DFT results

rhombohedral ordered Ga0.2Al0.8As (space group R3m) | HSE06 | formation energy: -0.58 eV per atom
tetragonal sodium tetrathiovanadate (space group P-42_1c) | r2SCAN | electron density of states mass: 3.2 m_e | effective density of conduction states at 300 K: 1.4e+20 per cm³ | distance to the next conduction band: 0.00 eV | hole mass: 4.0 m_e | hole density of states mass: 4.5 m_e | effective density of valence states at 300 K: 2.4e+20 per cm³
tetragonal Ga2NiMn (space group P4/mmm) | r2SCAN | volume: 12.9 Å³ per atom
hexagonal Fe5Ca (space group P6/mmm) | PET-OMat-S (machine-learned potential) | bulk modulus: 83 GPa